Pd2Pt2Sn in C2/m by DFT (r2SCAN) => palladium electric field gradient (Vzz) 3.77 ×10²¹ V/m², asymmetry parameter η of the Pd EFG tensor 0.79, magnitude of the Pd quadrupole coupling constant 60.1 MHz, highest pure quadrupole resonance frequency of palladium 16.5 MHz, tin electric field gradient (Vzz) -3.05 ×10²¹ V/m², asymmetry parameter η of the Sn EFG tensor 0.06
La3NiGa5 in P-62m by DFT (r2SCAN) => La 5d projected DOS at the Fermi level (states/eV per La atom) 0.56, La 4f projected DOS at the Fermi level (states/eV per La atom) 0.066, Ni 3d projected DOS at the Fermi level (states/eV per Ni atom) 0.60, Ga 4s projected DOS at the Fermi level (states/eV per Ga atom) 0.078, Ga 4p projected DOS at the Fermi level (states/eV per Ga atom) 0.31
BaHgNiF6 in P-31c by r2SCAN+U => avg. Bader charge (Ba) 1.76 e, avg. Bader charge (Hg) 1.31 e, avg. Bader charge (Ni) 1.49 e, avg. Bader charge (F) -0.76 e
CaNi4AsP2 in P4/mmm by DFT (r2SCAN) => phosphorus electric field gradient (Vzz) 6.22 ×10²¹ V/m², asymmetry parameter η of the P EFG tensor 0.00
Mn6O5F7 in P1 by r2SCAN+U => ΔE to next VB (same spin) 0.46 eV
Y5RhZn4 in P4/mmm by DFT (r2SCAN) => CIELAB lightness L* 74, CIE a* 2, b* coordinate in CIELAB colour space 0.00, chroma (C*ab) 2
LuScN2 in R-3m by DFT (r2SCAN) => electronic dielectric permittivity εel (r2SCAN meta-GGA) 10.66
Ni3Sn in P6_3/mmc by PBEsol+DMFT => max. long-lived d moment (PM state) 0.079 μB, max. instantaneous d moment 0.982 μB, quasiparticle mass renormalization 1.499
H2TeO4 (metatelluric acid) in P2_1/c by hybrid DFT (HSE06) => calculated band gap 3.84 eV
NaSr2Ta3O9 in P-3m1 by DFT (r2SCAN) => modulus of rigidity 102 GPa, Young modulus 262 GPa
LaNi3Cu2 in P6/mmm, -1.2% biaxial strain parallel to (0001) by HISS => calculated band gap 0.00 eV [measured: unstrained LaNi3Cu2 (Haucke compound, P6/mmm): band gap = 0 eV (a metal, no gap)]
Bi2In2Se5 in P-3m1 by HSE06 + spin-orbit coupling => intrinsic electrical conductivity in the a direction divided by the relaxation time at room temperature 76 ×10¹⁸ per Ω m s, intrinsic electrical conductivity in the a direction divided by the relaxation time at 600 K 79 ×10¹⁸ per Ω m s, intrinsic electrical conductivity in the a direction divided by the relaxation time at 900 K 84 ×10¹⁸ per Ω m s, σcc/τ at zero doping and T = 300 K 23 ×10¹⁸ per Ω m s, σcc/τ at zero doping and T = 600 K 29 ×10¹⁸ per Ω m s, σcc/τ at zero doping and T = 900 K 35 ×10¹⁸ per Ω m s